{"compound": "lanthanum manganese chromium oxide (La2MnCrO6)", "space_group": "No. 14", "method": "r²SCAN+U", "zz component of the La electric-field-gradient tensor in its principal axis system [×10²¹ V/m²]": -11.5, "ηQ(La)": 0.66, "absolute value of the nuclear quadrupole coupling constant of lanthanum [MHz]": 57.2, "La NQR frequency ν_NQR (highest line) [MHz]": 11.7, "zz component of the Mn electric-field-gradient tensor in its principal axis system [×10²¹ V/m²]": 6.42, "ηQ(Mn)": 0.10}
{"compound": "CrV2Se4S2", "space_group": "No. 156", "method": "r²SCAN+rVV10", "zz component of the Cr electric-field-gradient tensor in its principal axis system [×10²¹ V/m²]": -4.62, "ηQ(Cr)": 0.00, "absolute value of the nuclear quadrupole coupling constant of chromium [MHz]": 16.7, "Cr NQR frequency ν_NQR (highest line) [MHz]": 8.37}
{"compound": "C15 CeOs2", "method": "r²SCAN", "zz component of the Ce electric-field-gradient tensor in its principal axis system [×10²¹ V/m²]": 0.00}
{"compound": "ZnSiP", "space_group": "C2/m", "method": "r²SCAN", "zz component of the P electric-field-gradient tensor in its principal axis system [×10²¹ V/m²]": 6.09, "ηQ(P)": 0.15}
{"compound": "V6Cr5Ni intermetallic", "space_group": "No. 71", "method": "r²SCAN", "zz component of the Ni electric-field-gradient tensor in its principal axis system [×10²¹ V/m²]": 0.93, "ηQ(Ni)": 0.06, "absolute value of the nuclear quadrupole coupling constant of nickel [MHz]": 3.65, "Ni NQR frequency ν_NQR (highest line) [MHz]": 1.82}
{"compound": "Li3Ni(PO4)2", "space_group": "No. 12", "method": "r²SCAN+U", "zz component of the Ni electric-field-gradient tensor in its principal axis system [×10²¹ V/m²]": -0.98, "ηQ(Ni)": 0.96, "absolute value of the nuclear quadrupole coupling constant of nickel [MHz]": 3.84, "Ni NQR frequency ν_NQR (highest line) [MHz]": 2.19, "zz component of the P electric-field-gradient tensor in its principal axis system [×10²¹ V/m²]": -1.53, "ηQ(P)": 0.10}
{"compound": "Hf2TaAg", "space_group": "P4/mmm", "method": "r²SCAN", "zz component of the Hf electric-field-gradient tensor in its principal axis system [×10²¹ V/m²]": 3.18, "ηQ(Hf)": 0.00, "absolute value of the nuclear quadrupole coupling constant of hafnium [MHz]": 259, "Hf NQR frequency ν_NQR (highest line) [MHz]": 55.6, "zz component of the Ta electric-field-gradient tensor in its principal axis system [×10²¹ V/m²]": 12.5, "ηQ(Ta)": 0.00}
{"compound": "ZrTi2Au intermetallic", "space_group": "No. 40", "method": "r²SCAN", "zz component of the Zr electric-field-gradient tensor in its principal axis system [×10²¹ V/m²]": 14.9, "ηQ(Zr)": 0.03, "absolute value of the nuclear quadrupole coupling constant of zirconium [MHz]": 63.3, "Zr NQR frequency ν_NQR (highest line) [MHz]": 19.0}